r2SCAN meta-GGA gives SrPmAgS3 [P21/m] (remark: 4f levels left out) an energy above hull of 12 meV/atom and a density of 4.87 g/cm³.
r2SCAN meta-GGA gives a random alloy of Mg0.754Zn0.246O [Fm-3m] an energy of formation of -2.62 eV/atom.
r2SCAN meta-GGA predicts that Ca5Si2N6 [C2/c] has an electron Frohlich coupling of 1.92, an electron polaron binding of 101 meV, an electron polaron mass of 0.71 m_e, a hole Frohlich coupling of 3.33, a hole polaron binding of 181 meV and a mean longitudinal polar phonon of 52 meV.
linear response in r2SCAN predicts that BaZnIn [Pnma] (spin-orbit: if heavy) has an electron-phonon coupling λ of 0.80.